Calculated properties

full-Heusler Ni2NbGa was studied in r2SCAN+D4, where its unit cell volume (Z = 4) equals 207.4 Å³.
SrLaFeO4 [I4mm] was studied in r2SCAN+U, where its unit cell volume (14 atoms) equals 190.3 Å³.
Al2Se5 [#87] was studied in r2SCAN+D3(BJ)-ATM, where its unit cell volume (Z = 2) equals 341.9 Å³.
TaTiVSnS8 [#10] was studied in BEEF-vdW, where its unit cell volume (12 atoms) equals 266.6 Å³.
Within r2SCAN+rVV10, ZnInAlS4 [#82] is found to have a unit cell volume (Z = 2) of 312.0 Å³.
Within PET-MAD-S 1.6 (machine-learned potential), ZrBr2 [Fm-3m] is found to have a unit cell volume of 299.7 Å³, a number of formula units Z of 4 and a volume per atom of 24.98 Å³.
ScGaHfO5 [#58] was studied in DFT (r2SCAN), where its unit cell volume (32 atoms) equals 468.5 Å³.
Within r2SCAN+rVV10, CsGaSe2-mC16 [C2/c] is found to have a unit cell volume of 532.2 Å³ and a number of formula units Z of 4.
InHF2 [P4/mmm] was studied in DFT (PBEsol), where its unit cell volume (4 atoms) equals 66.49 Å³.
Within DFT-LDA, B2 ZrRu [Pm-3m] is found to have a unit cell volume (Z = 1) of 32.88 Å³.
GeF4 [#217] was studied in vdW-DF3-opt1, where its unit cell volume equals 151.0 Å³ and its number of formula units Z equals 2.
Within DFT (r2SCAN), Al3F11 [I41/amd] is found to have a unit cell volume of 1350 Å³, a number of formula units Z of 8 and a volume per atom of 12.05 Å³.
HfVRe [#74] was studied in BLYP, where its unit cell volume equals 207.1 Å³ and its number of formula units Z equals 4.
Within DFT (r2SCAN), Zn7Ru(O2)8 [#148] is found to have a unit cell volume (hexagonal axes, Z = 3) of 694.1 Å³.
Within DFT (PBEsol), HfVCN [#160] is found to have a unit cell volume (hexagonal axes) of 122.4 Å³, a number of formula units Z of 3 and a volume per atom of 10.20 Å³.
Within DFT (r2SCAN), ScGeTe [#129] is found to have a unit cell volume (Z = 2) of 133.7 Å³.
Within HSE12s, Fe3Rh2PdNi6 [#25] (remark: doubtful: the cell isn't fully relaxed) is found to have a unit cell volume (12 atoms) of 157.0 Å³.
Ni4Pt4Ga [#139] was studied in DFT (r2SCAN), where its unit cell volume (18 atoms) equals 235.4 Å³ and its volume per atom equals 13.08 Å³.
Ag2HgSnTe4 [#121] was studied in r2SCAN+rVV10, where its unit cell volume equals 533.1 Å³ and its number of atoms in the cell equals 16.
Within DFT (r2SCAN), Ti3Zn5 [Cmmm] is found to have a unit cell volume (Z = 2) of 241.4 Å³ and a volume per atom of 15.09 Å³.
Y2Sc4WN8 [#8] was studied in DFT (r2SCAN), where its unit cell volume equals 385.5 Å³, its number of atoms in the cell equals 30 and its volume per atom equals 12.85 Å³.
Within DFT-LDA, ordered Ga0.6In0.4As0.8Sb0.2 [#8] is found to have a unit cell volume (20 atoms) of 507.1 Å³.
Within DFT (r2SCAN), CaBPO5 [#152] is found to have a unit cell volume (Z = 3) of 255.4 Å³ and a volume per atom of 10.64 Å³.
Ba3Ta6Si4O26 [#189] was studied in DFT (r2SCAN), where its unit cell volume equals 546.8 Å³ and its number of formula units Z equals 1.
Within DFT (r2SCAN), Ba2U2O7 [#74] is found to have a unit cell volume (Z = 4) of 761.6 Å³.
Within r2SCAN+U, CrRh3O6 [#61] is found to have a unit cell volume (80 atoms) of 804.0 Å³.
KScSiSe4 [#11] was studied in r2SCAN+rVV10, where its unit cell volume equals 366.0 Å³, its number of atoms in the cell equals 14 and its volume per atom equals 26.14 Å³.
Within DFT (r2SCAN), Ba3Mg3In2Ga [#189] is found to have a unit cell volume of 294.5 Å³, a number of atoms in the cell of 9 and a volume per atom of 32.73 Å³.
NbCo3Al2 [#123] was studied in DFT (r2SCAN), where its unit cell volume equals 72.76 Å³ and its number of atoms in the cell equals 6.
Within DFT (PBEsol), SrGeH6 [R-3m] is found to have a unit cell volume (hexagonal axes, 24 atoms) of 237.6 Å³.
Sn4Cd2STe5 [#156] was studied in MACE-MPA-0 (machine-learned potential), where its unit cell volume equals 361.1 Å³ and its number of formula units Z equals 1.
Within MACE-MPA-0 (machine-learned potential), naquite (FeSi) is found to have a unit cell volume (Z = 4) of 85.96 Å³.